Crystal, Space group, System, Functional, Electron-phonon coupling constant λ, Electrons' mean free path at 300 K [nm]
Ru3Rh2Al5, P2/m, on the lattice of Ru3Ni2Al5, DFT (PBEsol), 0.253, 12.64